Simulation summary

Au2Sc in I4/mmm, no. 139 | DFT (PBEsol) | ⟨ρλ⟩ (orientational average) 16.13 10⁻¹⁶ Ω m² | basal-plane resistivity scaling figure of merit (ρ0λ) 15.70 10⁻¹⁶ Ω m² | ρλ product along [001] 17.07 10⁻¹⁶ Ω m² | Poisson's ratio (Voigt–Reuss–Hill average) 0.329
Pd2SeS3 in Cc | HSE06 hybrid DFT | calculated direct gap Eg^dir 2.14 eV
quartz (SiO2) in P3_221, no. 154, (0001)-oriented surface, film thickness 9.1 Å | DFT (PBEsol) | surface ionization potential 8.4 eV; vs measured: SiO2 (amorphous): surface ionisation energy 9.4 eV
NiLi2H4 in I4/mmm, no. 139 | r2SCAN meta-GGA | magnetic moment per atom 0.0 μ_B/atom
SnNaAs in P6_3mc, no. 186 | r2SCAN meta-GGA | mass per unit volume 4.38 g/cm3 | formation energy with respect to competing phases -26 meV atom⁻¹ | E_coh 2.82 eV per atom
CdPbOF2 in P3m1, no. 156 | r2SCAN meta-GGA | volume 16 Å³/atom
Fe4LaBa3O12 in R-3, no. 148 | r2SCAN meta-GGA | mass per unit volume 6.57 g/cm3 | formation energy with respect to competing phases 28 meV atom⁻¹ | E_coh 5.51 eV per atom
Zn3Co2 in P4_132, no. 213 | r2SCAN meta-GGA | volume 12 Å³/atom
NaMgAlCN2F4 in Pnma, no. 62 | DD-r²SCANH | difference between the lowest direct and fundamental band gaps (E_dir − Eg) in DD-r2SCANH 0.00 eV
GdOHS in P2_1/m, no. 11 | r²SCAN+rVV10 | magnetic moment per atom 0.0 μ_B/atom
TcMgGe4 in I4/mcm, no. 140 | r2SCAN meta-GGA | shear modulus 67 GPa | Young's modulus 162 GPa
Sn3Ir2Li3 in R3m, no. 160 | r2SCAN meta-GGA | volume 16 Å³/atom